formula, symmetry, system, functional, remark, result
Hf4N3, "C2/m, No. 12", -, r²SCAN, -, C_abs/V of a small sphere in water (400–700 nm) 19 μm²/μm³; C_abs/V of a small sphere in water (700–1350 nm) 6.9 μm²/μm³
cristobalite-like GeSe2, "I-42d, No. 122", -, r2SCAN and r2SCAN+rVV10, signs depend on the cell's orientation, 41 component of the linear electro-optic tensor r -7.10 pm/V; 63 component of the linear electro-optic tensor r -5.63 pm/V
Hf3Nb2B6, "Cmmm, No. 65", -, r²SCAN, -, unscreened Drude plasma energy 4.34 eV; lowest principal unscreened plasma frequency 3.00 eV; energy of the lowest-lying plasmon 21.66 eV; solar-weighted absorptance of an optically thick sample 48 %; fraction of daylight transmitted by a 10-nm-thick film 27 %; bandwidth of hyperbolic dispersion 0.00 eV
KLiGeCl4, "P2_1/m, No. 11", -, r2SCAN+rVV10, -, calculated band gap Eg 3.58 eV
D022 Mn3Ge(101), -, terminated by a half-occupied layer of Mn over Mn and Ge, r²SCAN, -, mean in-plane tensile surface stress 0.0 N/m
MgAg4Ga4, "C2/m, No. 12", -, r²SCAN, -, C11 105 GPa; C12 59.9 GPa; C13 62.2 GPa; C22 81.7 GPa; C23 51.6 GPa; C33 89.7 GPa
Mg2SeI2, "P-3m1, No. 164", "two-dimensional (2D) nanosheet, 1-layer-thick film", HSE06+D3, -, energy of cleavage 0.15 J/m^2
Cu2ZnSiTe2S2(001), "C2, No. 5", "terminated by a half-occupied layer of Zn over Te, from the bulk band edges", r²SCAN, -, surface ionisation energy 5.01 eV
melilite-type Sr2ZnSi2O7, -, "substitutional N on the O site (N_O), 2c site (0, 0.5, 0.84), most favorable growth conditions for this defect", r2SCAN with HSE06 band edges, further charges may be stable, "formation energy (charge 0, Fermi level at VBM) 2.72 eV; formation energy (charge -1, Fermi level at VBM) 4.88 eV"
PaCl5, "C2/c, No. 15", -, r2SCAN and r2SCAN+rVV10, -, static dielectric constant κ 6.9
BaMg2InGa, "I4mm, No. 107", -, r²SCAN, -, imaginary dielectric function ε2 (interband only) at 0.5 eV 27; imaginary dielectric function ε2 (interband only) at 0.75 eV 17; imaginary dielectric function ε2 (interband only) at 1 eV 16; imaginary dielectric function ε2 (interband only) at 1.25 eV 17; imaginary dielectric function ε2 (interband only) at 1.5 eV 18; imaginary dielectric function ε2 (interband only) at 2 eV 19
Zn5SeS4, I-4m2, "(001) surface, ending in half a plane of Zn over S, Zn, S, Zn, S, Zn and Se, from the bulk band edges", r²SCAN, -, E_vac − E_CBM 3.29 eV
TlTi2F7, "Cmmm, No. 65", -, r2SCAN+U, -, mean atoms-in-molecules (AIM) charge on Tl 0.92 e; mean atoms-in-molecules (AIM) charge on Ti 2.23 e; mean atoms-in-molecules (AIM) charge on F -0.77 e
film of Pd(001) on Li3PO4(010), -, -, r2SCAN+rVV10, this method failed a lab check: a work of adhesion's change between two substrates, work of separation W_sep 0.77 J/m^2; Wad (capped at 2γ_metal) 0.77 J/m^2; contact angle 129 degrees
"non-crystalline In2O3–SnO2–GeO2 (36.1 mol% In2O3, 51.7 mol% SnO2, 12.2 mol% GeO2)", -, -, r²SCAN, a learned potential made the glass, total dielectric constant (electronic + ionic) 14.242
Pm-3m HoTl(100) on Im-3 IrAs3(100), -, -, r2SCAN+rVV10, -, shortest interfacial contact distance 2.72 angstrom; dipole-induced potential shift at the interface -1.69 eV
Ba2RhAgN, "P4/mmm, No. 123", "substitutional P on the N site (P_N), substituted fraction x = 1/6", BEEF-vdW, -, substitutional energy -0.31 eV
Cs2NbI4Cl2, "I4/mmm, No. 139", -, r2SCAN+rVV10, -, mean atoms-in-molecules (AIM) charge on Cs 0.83 e; mean atoms-in-molecules (AIM) charge on Nb 1.88 e; mean atoms-in-molecules (AIM) charge on I -0.57 e; mean atoms-in-molecules (AIM) charge on Cl -0.62 e
LaTa7O19, "P-6c2, No. 188", -, r²SCAN, -, n(O 2p) per atom summed over filled states 4.9; DOS-weighted average of E − E_VBM over occupied O 2p states -2.39 eV
Ti8Ta, "I4/mmm, No. 139", -, r²SCAN, -, unscreened Drude plasma energy 4.98 eV; lowest principal unscreened plasma frequency 4.90 eV; energy of the lowest-lying plasmon 17.80 eV; plasmonic quality factor −ε1/ε2 at 633 nm 0.05; solar-weighted absorptance of an optically thick sample 40 %; fraction of daylight transmitted by a 10-nm-thick film 26 %
Dy4N2Te3, "P2_1/c, No. 14", -, HSE06, 4f levels left out, calculated band gap Eg 2.22 eV
CdTiCl6, "R-3, No. 148", -, HSE06+BSE, -, EB of the lowest-lying direct exciton 1.018 eV; excitation energy of the lowest-lying bright excitonic state 2.402 eV; photon energy at which the absorption coefficient reaches 10 μm⁻¹ 2.349 eV
K2LiTiAs2, "Ibam, No. 72", calculated at 300 K, r2SCAN+rVV10, -, 50% thermal conductivity accumulation frequency 57 cm^-1; 90% thermal conductivity accumulation frequency 121 cm^-1
CoSi3P3(001), "P2_1, No. 4", "terminated by P over SiP, from the bulk band edges", r²SCAN, -, E_vac − E_CBM 4.29 eV